Within SevenNet-l3i5 (machine-learned potential), the magnesium copper oxide Mg4CuO5 (I4/mmm) is found to have a unit-cell volume (20 atoms) of 192.2 Å³.
Within r²SCAN, the rubidium potassium gold arsenide RbKAuAs (P21/m) is found to have a unit cell volume of 249.9 Å³, a number of formula units Z of 2 and a volume per atom of 31.24 Å³.
Within LC-ωPBE, delta-TaNO is found to have a cell volume V of 154.4 Å³ and a number of formula units Z of 4.
Li6SeS2 (Immm) was studied in GGA-PBE, where its unit cell volume (Z = 2) equals 293.6 Å³.
Na2BaP2 (I4/mmm) was studied in GGA-PBEsol, where its unit cell volume equals 242.3 Å³ and its number of formula units Z equals 2.
Mn2In3 intermetallic (P4/m) was studied in GGA-PBEsol (remark: not the ground state), where its unit cell volume (Z = 2) equals 178.8 Å³ and its volume per atom equals 17.88 Å³.
W2S3Se (P3m1) was studied in PBE+D3(BJ), where its volume of the conventional unit cell (6 atoms) equals 108.0 Å³.
rock-salt LuBi (Fm-3m) was studied in r²SCAN+rVV10, where its cell volume (8 atoms) equals 234.6 Å³.
H4CoO2Cl2 (C2/m) was studied in rSCAN, where its unit cell volume (18 atoms) equals 213.1 Å³.
Within MACE-MPA-0 (machine-learned potential), Pb2CoPO6 (Fm-3m) is found to have a volume of the conventional unit cell of 458.2 Å³, a number of atoms in the cell of 40 and a volume per atom of 11.46 Å³.
TiSnS2Se2 (P1) was studied in r²SCAN+D3(BJ), where its volume of the unit cell (6 atoms) equals 137.9 Å³ and its volume per atom equals 22.99 Å³.
Within GGA-PBEsol, the hafnium tin oxide HfSnO4 (P-4m2) is found to have a volume of the unit cell (Z = 1) of 67.09 Å³.